Computed values

When LiAlSnSiN4 (#7) is calculated with r2SCAN, the volume of the conventional unit cell (16 atoms) is 179.7 Å³.
When Ag2TlInS4 (#82) is calculated with PBEsol, the volume of the conventional unit cell (16 atoms) is 390.0 Å³.
We ran PBEsol on Ta5MoC3N3 (P3m1) and found that its volume of the conventional unit cell is 126.2 Å³ and its number of atoms in the cell is 12.
We ran r2SCAN on Y3ScAl4 (#229) and found that its volume of the conventional unit cell is 357.8 Å³ and its number of atoms in the cell is 16.